DFT results

1. V2W (Fmmm): PBEsol+DMFT electronic heat capacity coefficient γ 10.539 mJ/(mol K²)
2. TiHf₅Si₆ (C2): PBEsol+DMFT electronic heat capacity coefficient γ 7.87 mJ/(mol K²)